Computed values

Mg$_{2}$CuAg (space group P4/mmm, No. 123); r2SCAN; reflectance (λ = 450 nm): 82 %; reflectance (λ = 550 nm): 81 %; reflectance (λ = 633 nm): 70 %; reflectance (λ = 650 nm): 68 %
Sc$_{4}$Rh$_{3}$Pt (space group R$\bar{3}$m, No. 166); r2SCAN; reflectance (λ = 450 nm): 28 %; reflectance (λ = 550 nm): 43 %; reflectance (λ = 633 nm): 58 %; reflectance (λ = 650 nm): 59 %
Bi$_{2}$PtO$_{4}$ (space group P4/ncc, No. 130); r2SCAN; reflectance (λ = 450 nm): 24 %; reflectance (λ = 550 nm): 22 %; reflectance (λ = 633 nm): 20 %; reflectance (λ = 650 nm): 20 %
ordered AuIn$_{0.5}$Ga$_{0.5}$ (space group C2/m, No. 12); r2SCAN; reflectance (λ = 450 nm): 86 %; reflectance (λ = 550 nm): 86 %; reflectance (λ = 633 nm): 83 %; reflectance (λ = 650 nm): 83 %
CaLaPt$_{10}$Sb$_{2}$ (space group R$\bar{3}$, No. 148); r2SCAN; reflectance (λ = 450 nm): 58 %; reflectance (λ = 550 nm): 56 %; reflectance (λ = 633 nm): 59 %; reflectance (λ = 650 nm): 59 %
Sr$_{2}$CuAuAs$_{2}$ (space group P$\bar{6}$m2, No. 187); r2SCAN; reflectance (λ = 450 nm): 47 %; reflectance (λ = 550 nm): 49 %; reflectance (λ = 633 nm): 41 %; reflectance (λ = 650 nm): 39 %
Ti4Fe3Ni (space group Pmmm); r2SCAN; reflectance (λ = 450 nm): 50 %; reflectance (λ = 550 nm): 50 %; reflectance (λ = 633 nm): 53 %; reflectance (λ = 650 nm): 54 %
Ti3Rh2In3 (space group P-62m); r2SCAN; reflectance (λ = 450 nm): 52 %; reflectance (λ = 550 nm): 54 %; reflectance (λ = 633 nm): 53 %; reflectance (λ = 650 nm): 55 %
Mg2NiIr (space group Fm-3m); r2SCAN; reflectance (λ = 450 nm): 55 %; reflectance (λ = 550 nm): 59 %; reflectance (λ = 633 nm): 66 %; reflectance (λ = 650 nm): 67 %
MnNiRhAl (space group F$\bar{4}$3m, No. 216); r2SCAN; reflectance (λ = 450 nm): 39 %; reflectance (λ = 550 nm): 48 %; reflectance (λ = 633 nm): 52 %; reflectance (λ = 650 nm): 52 %
HfZrRh (space group P4/mmm); r2SCAN; reflectance (λ = 450 nm): 52 %; reflectance (λ = 550 nm): 60 %; reflectance (λ = 633 nm): 55 %; reflectance (λ = 650 nm): 55 %
Ti2CSe (space group R3m); r2SCAN; reflectance (λ = 450 nm): 41 %; reflectance (λ = 550 nm): 39 %; reflectance (λ = 633 nm): 46 %; reflectance (λ = 650 nm): 47 %